Computed values

With GGA-PBE, we obtain for In2CN (R-3m) a cell volume (hexagonal axes, Z = 3) of 163.1 Å³.
With r2SCAN+rVV10, we obtain for Pb3O4 (P42/mbc) a cell volume (28 atoms) of 512.4 Å³ and a volume per atom of 18.30 Å³.
With r2SCAN+rVV10, we obtain for HfBeTe (P63/mmc) a cell volume of 250.9 Å³, a number of formula units Z of 4 and a volume per atom of 20.91 Å³.
With HSE06, we obtain for InZnAgZr (P4mm) a cell volume of 76.11 Å³, a number of formula units Z of 1 and a volume per atom of 19.03 Å³.
With r²SCAN, we obtain for Ti3MoS6Se2 (C2/m) a cell volume of 477.2 Å³ and a number of formula units Z of 2.
With optB88-vdW, we obtain for SnAg2Y (Fm-3m) a cell volume (Z = 4) of 353.6 Å³ and a volume per atom of 22.10 Å³.
Calculations on ZnCoOSe (P3m1) with SevenNet-l3i5 (machine-learned potential) yield a cell volume of 67.76 Å³ and a number of formula units Z of 1.
Calculations on Ni12Zr (I4/mmm) with r²SCAN yield a cell volume (Z = 2) of 297.7 Å³ and a volume per atom of 11.45 Å³.